Calculated properties

Crystal & Symmetry & System & Functional & Result \\
\hline
half-Heusler ThRhSb & - & (100)-oriented surface, top layer half a plane of Rh, then ThSb & r²SCAN+rVV10 & filled surface states above valence top 0.42 eV; empty surface states below conduction bottom 0.30 eV; tensile surface stress averaged over directions 0.5 N/m \\
BaCa(BO3)F & Cm & (010) surface, ending in O over CaF & DFT (r2SCAN) & filled surface states above valence top 0.52 eV; tensile surface stress averaged over directions 1.5 N/m \\
phenakite-type FLiBe & - & (10-11)-oriented surface, top layer Be, then Li & DFT (r2SCAN) & filled surface states above valence top 0.80 eV; tensile surface stress averaged over directions -0.2 N/m \\
monoclinic ZnNi4O5 & C2/m, monoclinic & (101)-oriented surface, top layer ZnNi4O5, then ZnNi4O5 & r²SCAN+U & filled surface states above valence top 0.11 eV; empty surface states below conduction bottom 0.33 eV; tensile surface stress averaged over directions 3.7 N/m \\
In2S3 & I41/amd & (110) surface, ending in half a plane of In3S6 over In & DFT (r2SCAN) & filled surface states above valence top 0.38 eV; tensile surface stress averaged over directions 0.9 N/m \\
monoclinic Cd2Si2AsP3 & C2, monoclinic & (100)-oriented surface, top layer half a plane of P, then CdSi & DFT (r2SCAN) & filled surface states above valence top 0.26 eV; empty surface states below conduction bottom 0.37 eV; tensile surface stress averaged over directions 1.3 N/m \\
rhombohedral Zn2In2O5 & R3m, rhombohedral & (11-20)-oriented surface, top layer Zn2In2O5, then Zn2In2O5 & DFT (r2SCAN) & filled surface states above valence top 0.18 eV; tensile surface stress averaged over directions 1.2 N/m \\
monoclinic RbNaLi6Si2O8 & C2/m, monoclinic & (20-3)-oriented surface, top layer Li (out of Li2Si), then Rb0.5O2 (out of RbNaLi2O6), O, LiSi (out of Li2Si), Li (out of Li2Si), Rb0.5NaLi2O4 (out of RbNaLi2O6), O, LiSi (out of Li2Si) and Li2Si & DFT (r2SCAN) & filled surface states above valence top 0.59 eV; empty surface states below conduction bottom 1.89 eV; tensile surface stress averaged over directions 0.2 N/m \\